When CuPd(110) on ZnGa2O4(001) (spinel structure) is calculated with r²SCAN+rVV10 with HSE06 band edges, the Schottky barrier Φn is 1.36 eV.

We ran r²SCAN+rVV10 with HSE06 band edges on Fm-3m Au(100) on I-4 InPS4(100) (remark: this method failed a lab check: a barrier's change between two metals on one substrate) and found that its Schottky barrier Φn is 1.88 eV and its Schottky barrier Φp is 1.59 eV.

When R-3m PtCoO2(01-12) on Pnma LaInO3(001) is calculated with r²SCAN+rVV10 with HSE06 band edges (remark: this method failed a lab check: a barrier's change between two metals on one substrate), the Schottky barrier Φn is 2.10 eV and the Schottky barrier Φp is 2.25 eV.

When Os(0001) on Sr2TiO4(001) is calculated with r²SCAN+rVV10 with HSE06 band edges (remark: the interface didn't stay intact), the Schottky barrier Φn is 1.60 eV.

We ran r²SCAN with HSE06 band edges on a Sc5Si3/4H-SiC(0001) stack (remark: this method failed its lab check) and found that its Schottky barrier Φn is 1.28 eV and its Schottky barrier Φp is 1.85 eV.

When Cr(110) on Zr-terminated CaZrO3(010) is calculated with r²SCAN+rVV10 with HSE06 band edges, the Schottky barrier Φn is 1.59 eV.

When a TiZn3/3C-SiC(110) stack is calculated with r²SCAN with HSE06 band edges (remark: this method failed its lab check), the Schottky barrier Φn is 0.58 eV and the Schottky barrier Φp is 1.64 eV.

When Au(001) on SnO2(100) (rutile structure) is calculated with r²SCAN+rVV10 with HSE06 band edges, the Schottky barrier Φn is -0.38 eV. In the lab, Au on SnO2 shows a Schottky barrier for electrons of 0.98 eV (298 K, photoresponse).

We ran r²SCAN+rVV10 with HSE06 band edges on SnO2(110) [P4_2/mnm] covered by TiSi2(111) [Fddd] (remark: this method failed a lab check: a barrier's change between two metals on one substrate) and found that its Schottky barrier Φn is -0.25 eV and its Schottky barrier Φp is 3.11 eV.

We ran r2SCAN on the interface of CoSi2(001) on Si(001), sevenfold (remark: an idealized interface; this method failed its lab check) and found that its electron Schottky barrier height is 0.49 eV and its φB,p is 0.28 eV.

When Pm-3m TaIr3(100) on P-3m1 La2O3(0001) is calculated with r²SCAN+rVV10 with HSE06 band edges (remark: this method failed a lab check: a barrier's change between two metals on one substrate), the Schottky barrier Φn is 1.80 eV and the Schottky barrier Φp is 3.48 eV.

When ThCu2P2(10-11) [P-3m1] covered by ScSi(010) [Cmcm] is calculated with r²SCAN+rVV10 with HSE06 band edges (remark: this method failed a lab check: a barrier's change between two metals on one substrate), the Schottky barrier Φn is -0.07 eV and the Schottky barrier Φp is 0.41 eV.

When ZrBi on GaN(000-1) is calculated with r²SCAN with HSE06 band edges (remark: this method failed its lab check), the Schottky barrier Φn is 0.42 eV and the Schottky barrier Φp is 2.73 eV.

When an Yb/InGaAs2(001) stack is calculated with r²SCAN with HSE06 band edges (remark: this method failed a lab check: a barrier's change between two contacts on one III–V crystal; this method failed a lab check: a barrier's change between two nitrides or other such compounds on Si or Ge), the Schottky barrier Φn is -0.60 eV and the Schottky barrier Φp is 1.12 eV.

When CrN(100) [Fm-3m] covered by Au(100) [Fm-3m] is calculated with r²SCAN+rVV10 with HSE06 band edges (remark: this method failed a lab check: a barrier's change between two metals on one substrate), the Schottky barrier Φn is 0.51 eV and the Schottky barrier Φp is 1.11 eV.

We ran r²SCAN with HSE06 band edges on a RhSi/ZnSe(001) stack (remark: this method failed a lab check: a barrier's change between two contacts on one III–V crystal; this method failed a lab check: a barrier's change between two nitrides or other such compounds on Si or Ge) and found that its Schottky barrier Φn is 1.20 eV and its Schottky barrier Φp is 1.09 eV.

When Fm-3m NbN(100) on F-43m GaN(100) is calculated with r²SCAN+rVV10 with HSE06 band edges (remark: this method failed a lab check: a barrier's change between two metals on one substrate), the Schottky barrier Φn is 1.30 eV and the Schottky barrier Φp is 1.71 eV.

We ran r²SCAN+rVV10 with HSE06 band edges on a Cr(110) contact to 1L GaS (remark: this method failed a lab check: a barrier's change between two contacts, against spectra) and found that its Schottky barrier Φn is 0.876 eV and its Schottky barrier Φp is 2.40 eV.

We ran r²SCAN with HSE06 band edges on a Tb/SiGe(100) stack (remark: 4f levels left out) and found that its Schottky barrier Φn is 0.364 eV and its Schottky barrier Φp is 0.671 eV.

When a Ni3Si/4H-SiC(0001) stack is calculated with r²SCAN with HSE06 band edges (remark: this method failed its lab check), the Schottky barrier Φn is 1.79 eV and the Schottky barrier Φp is 1.35 eV.

We ran r²SCAN with HSE06 band edges on a Ta3Sb/AlGaN2(0001) stack (remark: this method failed its lab check) and found that its Schottky barrier Φn is 1.29 eV and its Schottky barrier Φp is 2.89 eV.

When Pm-3m TiIr3(100) on P-4m2 InGaAs2(001) [zincblende (100)] is calculated with r²SCAN+rVV10 with HSE06 band edges (remark: this method failed a lab check: a barrier's change between two metals on one substrate), the Schottky barrier Φn is 0.326 eV and the Schottky barrier Φp is 0.233 eV.

We ran r²SCAN with hybrid band edges on amorphous Ti0.9Sm0.1O1.95 on Si (remark: a learned potential made the glass; this method failed its lab check; 4f levels left out) and found that its conduction band offset (CBO, barrier for electrons) is 0.217 eV and its valence band offset (VBO, barrier for holes) is 3.417 eV.

When a NiSi/Si(100) stack, with W segregation is calculated with r²SCAN with HSE06 band edges (remark: this method failed its lab check), the Schottky barrier Φn is 0.60 eV and the Schottky barrier Φp is 0.52 eV.